Calculated properties

crystal, symmetry, functional, result
B2SiGe3P2, C2, HSE06 hybrid DFT, unit-cell volume 261.1 Å³; number of formula units Z 2
(AsI3)(PI3), R3, r2SCAN+rVV10, cell volume (hexagonal axes) 957.6 Å³; number of formula units Z 3; volume per atom 39.90 Å³
Y3Al, Pm-3m, r2SCAN meta-GGA, unit cell volume 110.2 Å³; number of atoms in the cell 4; volume per atom 27.56 Å³
Ni5Si, P-62m, r2SCAN meta-GGA, unit cell volume 62.44 Å³; number of formula units Z 1
WAu4, I4/mmm, PBEsol+SOC, cell volume (Z = 2) 165.0 Å³
Sr4CuO6, C2/c, r2SCAN meta-GGA, unit cell volume (Z = 4) 638.4 Å³
W2MoN3, P-6m2, DFT-LDA, cell volume (6 atoms) 59.32 Å³
K2CuBi, Cmcm, r2SCAN+rVV10, unit-cell volume (Z = 4) 530.2 Å³; volume per atom 33.14 Å³